Computed values

MgBaH$_{4}$ in Cmcm, #63, temperature: 300 K by DFT-r2SCAN => volumetric heat capacity at constant volume 1.64 MJ/(m³ K), cubic force at classical thermal amplitudes (% of harmonic) 19
Sc$_{2}$Se$_{3}$O$_{9}$ in P6$_{3}$/m, #176, temperature: 300 K by DFT-r2SCAN => volumetric heat capacity at constant volume 1.97 MJ/(m³ K)
Ta$_{3}$LaO$_{9}$ in Pnma, #62, temperature: 300 K by DFT-r2SCAN => volumetric heat capacity at constant volume 2.58 MJ/(m³ K), cubic force at classical thermal amplitudes (% of harmonic) 13
CrK$_{3}$O$_{4}$ in Fmm2, #42, temperature: 300 K by r2SCAN+U => volumetric heat capacity at constant volume 1.98 MJ/(m³ K)